Calculated properties

r²SCAN run on Na3SbO (space group P-1), (001) surface finished: surface energy = 0.27 J/m²
r²SCAN+rVV10 run on La5 Se4 Sn1 (space group #87), (001) face finished: surface energy = 0.71 J/m²
r²SCAN+U run on Ba1 Fe2 O12 Se4 (space group #13), (001) face, terminated by O (out of SeO) over half a plane of Ba, Se (out of SeO) and O finished: surface energy = 0.60 J/m²
r²SCAN run on CaGaSn (space group P63/mmc), (10-10) surface, ending in half a plane of Ca over GaSn finished: surface energy = 0.95 J/m²
r²SCAN+rVV10 run on pyrite-type tin(IV) oxide (space group #205), (221) face finished: surface energy = 1.81 J/m²
r²SCAN run on Al2 Ge3 La2 (space group #12), (001) face, terminated by La over Ge finished: surface energy = 0.82 J/m²
r²SCAN+rVV10 run on CuGaTe2 (space group Pna21), (010) surface finished: surface energy = 0.46 J/m²
r²SCAN+rVV10 run on Al1 Cu1 Se4 Zn2 (space group #121), (101) face finished: surface energy = 0.65 J/m²